We ran r2SCAN on dysprosium arsenide (DyAs) in Fm-3m, cubic and found that its one-dimensional rms displacement of Dy atoms at 0 K is 0.033 Å and its one-dimensional rms displacement of As atoms at 0 K is 0.039 Å.
When CoTaO4 in P21/c, monoclinic is calculated with r2SCAN+U+rVV10, the ΔE_f is -2.27 eV atom⁻¹.
When Ca2Ru in Fm-3m, cubic is calculated with PET-OMAD-S (machine-learned potential), the min. optical phonon freq. at Γ (imag. as negative) is 127.8 1/cm.
When Rb2Cd3Br8 in C2/m is calculated with r2SCAN+rVV10, the volume is 34.7 Å^3/atom.
We ran r2SCAN on Sc3Zn3Ga2 in Cmcm, orthorhombic and found that its imaginary dielectric function ε_2 (interband only) at 0.5 eV is 65, its imaginary dielectric function ε_2 (interband only) at 0.75 eV is 50, its imaginary dielectric function ε_2 (interband only) at 1 eV is 44, its imaginary dielectric function ε_2 (interband only) at 1.25 eV is 34, its imaginary dielectric function ε_2 (interband only) at 1.5 eV is 24 and its imaginary dielectric function ε_2 (interband only) at 2 eV is 15.
When NaCaBe2(BO3)2F in Cc, monoclinic is calculated with r2SCANh, the ε_s is 7.5.
When the (20-1) surface of Cu10Hg3Zn2Sn5S20 in C2 (ending in Cu over S, Sn and CuS2 and, on the other side, ending in S over Zn) is calculated with r2SCAN, the mean E_surf is 0.52 J m⁻² and the isotropic part of the mean tensile surface stress is 0.3 N/m.
When FeSi4O4 in Cmmm is calculated with PBEsol+DMFT, the maximum long-time d-shell magnetic moment in the paramagnetic phase is 2.470 Bohr magnetons and the instantaneous d-shell moment (maximum over sites) is 2.711 Bohr magnetons.
When a K0.5Na0.5TaO3/AgTaO3 heterostructure, strained to K0.5Na0.5TaO3 (001) is calculated with a dielectric-dependent hybrid with spin–orbit coupling (remark: this method failed a lab check: barrier for electrons), the conduction band discontinuity ΔE_c (positive if higher in AgTaO3) is 0.104 eV.
When La2Pt3As in Fmmm is calculated with r2SCAN, the Bader volume averaged over La sites is 20.8 Å^3, the Bader volume averaged over Pt sites is 24.5 Å^3 and the Bader volume averaged over As sites is 21.7 Å^3.
We ran r2SCAN+rVV10 on lead sulfide (PbS) in P21/m, monoclinic and found that its 44 component of the elastic stiffness tensor in Voigt notation is 19.5 GPa, its 55 component of the elastic stiffness tensor in Voigt notation is 4.4 GPa, its 66 component of the elastic stiffness tensor in Voigt notation is 4.5 GPa, its 15 component of the elastic stiffness tensor in Voigt notation is -2.1 GPa, its 25 component of the elastic stiffness tensor in Voigt notation is 0.6 GPa and its 35 component of the elastic stiffness tensor in Voigt notation is 4.9 GPa.
When LiYF4 in P4/nbm (temperature: 100) is calculated with Boltzmann equation in the hybrid HSE06, the HSE06-BTE ⟨κ_l⟩ at 100 K is 38.28 W/(m K), the HSE06 Boltzmann-transport lattice thermal conductivity κ_l along the poorest-conducting direction at 100 K is 23.30 W/(m K), the κ_L,max/κ_L,min at 100 K (HSE06, BTE) is 1.96, the average phonon linewidth-to-frequency ratio at 100 K from the Boltzmann transport equation with HSE06 is 0.50 % and the proportion of lattice thermal conductivity due to interband phonon tunnelling at 100 K (Boltzmann transport, HSE06) is 0.00 %.
When p-type carriers in Sn2TeSe6 in C2/m, monoclinic is calculated with HSE06 with spin–orbit coupling, the largest ratio of power factor to scattering time at 300 K is 9.3 ×10¹⁰ W/(m K² s), the largest ratio of power factor to scattering time at 600 K is 25 ×10¹⁰ W/(m K² s) and the largest ratio of power factor to scattering time at 900 K is 38 ×10¹⁰ W/(m K² s).
When ScSiO in R-3m, rhombohedral (same cell size and shape as YSiO) is calculated with mBJ, the reciprocal of the direction-averaged inverse hole effective mass is 1.333 m0 and the median optical transition energy is 3.250 eV.
When Y4CoPd3 in Pmm2, orthorhombic is calculated with r2SCAN, the Bader volume averaged over Y sites is 16.5 Å^3, the Bader volume averaged over Pd sites is 28.0 Å^3 and the Bader volume averaged over Co sites is 25.0 Å^3.
We ran r2SCAN with HSE06 band edges on O_i in H-type lanthanum disilicate and found that its number of unpaired electrons (q = +2) is 0.00, its number of unpaired electrons (q = +1) is 1, its number of unpaired electrons (q = 0) is 0.00 and its number of unpaired electrons (q = -2) is 0.00.
We ran HSE06 on O_i in CsBa2Ta3O10 in P4/mmm, tetragonal and found that its (2+/+) charge transition level above the VBM is 0.65 eV, its (2+/+) charge transition level below the CBM is 2.73 eV, its (+/0) charge transition level above the VBM is 1.51 eV, its (+/0) charge transition level below the CBM is 1.87 eV, its (0/2−) charge transition level above the VBM is 3.07 eV and its (0/2−) charge transition level below the CBM is 0.31 eV.
When a film of TmMg(100) on WS2(0001) is calculated with r2SCAN+rVV10 with HSE06 band edges (remark: this method failed a lab check: a barrier's change between two metals on one substrate; 4f levels left out), the Schottky barrier height for electrons is 0.506 eV and the Schottky barrier height for holes is 0.998 eV.
When v_Mg in magnesium germanium nitride (MgGeN2) in I-42d, tetragonal is calculated with r2SCAN with HSE06 band edges (remark: further charges may be stable), the emission bandwidth at 300 K for electron capture by a center of charge -1 is 0.51 eV.
Experimentally, bulk UPt3 (P63/mmc) has a band gap of 0 eV (a metal, no gap). We ran PBEsol on a hexagonal UPt3(0001) slab (7.4 Å thick) and found that its calculated energy gap is 0.00 eV.
We ran Meep, on r2SCAN on Sc4Ru2ZnAl in P4/mmm, tetragonal and found that its extinction ratio of the wire grid at 365 nm is 37.7 dB and its WGP transmittance at 365 nm is 64 %.
We ran r2SCAN on perovskite LuGaO3 and found that its shear elastic modulus is 96 GPa and its Young's modulus is 249 GPa.
When MnCoNi2Al4 in P4/mmm, tetragonal is calculated with HSE06 (remark: doubtful: it includes the strain energy of another functional's geometry), the ΔE_f is -0.33 eV atom⁻¹.
When Eu3Mg2Cu2P4 in P-3m1 is calculated with HSE06, the min. optical phonon freq. at Γ (imag. as negative) is 54.88 1/cm.
When BiTa7O19 in P-6c2, hexagonal is calculated with r2SCAN, the shear elastic modulus is 36 GPa and the Young's modulus is 101 GPa.
When Na3Sn2ClF6 in R-3c, rhombohedral is calculated with vdW-DF-cx, the ΔE_f is -2.43 eV atom⁻¹.
When the (110) facet of manganese gallium selenide (MnGa2Se4) in P-42m, tetragonal (top layer half a layer of MnSe2, then Se, from the bulk band edges) is calculated with HSE06, the surface ionisation energy is 6.59 eV.
When p-type carriers in BiAsS3 in Pnma, orthorhombic is calculated with HSE06 with spin–orbit coupling, the thermoelectric power (TEP) at 600 K with doping of 1e+18 per cubic centimetre is 699 μV K⁻¹, the thermoelectric power (TEP) at 600 K with doping of 1e+19 per cubic centimetre is 500 μV K⁻¹, the thermoelectric power (TEP) at 600 K with doping of 1e+20 per cubic centimetre is 303 μV K⁻¹ and the thermoelectric power (TEP) at 600 K with doping of 1e+21 per cubic centimetre is 114 μV K⁻¹.
When Hg on Cu's site in Cu2HgSiSe4 in Pmn21 (in the growth that favours it most) is calculated with r2SCAN with HSE06 band edges (remark: further charges may be stable), the energy of formation for net charge +1 with the electron chemical potential at the VBM is -0.13 eV and the energy of formation for net charge 0 with the electron chemical potential at the VBM is 0.91 eV.
We ran r2SCAN+rVV10 on a film of Ag(100) on tetragonal PbTiO3(100) (remark: this method failed a lab check: work of separation) and found that its W_sep is 1.07 J m⁻².
When Sr2RuH6 in Fm-3m is calculated with r2SCAN, the electron DOS mass m_de is 1.6 m0, the N_c at 300 K is 4.9e+19 cm^-3, the energy separation between the two lowest conduction bands is 1.34 eV, the m_h* is 22 m0, the m*_DOS,h is 36 m0 and the N_V (300 K) is 5.5e+21 cm^-3.
When ZnHg3P8 in C2/m, monoclinic (+1.5% (100) biaxial strain) is calculated with r2SCAN+D3(BJ) (remark: doubtful: a label or description may not fit the structure that was computed), the a-axis lattice constant is 9.456 Å, the c-axis lattice parameter is 7.918 Å, the density is 6.221 g/cc and the ε_⊥ (normal to the (100) plane) is -0.886 %.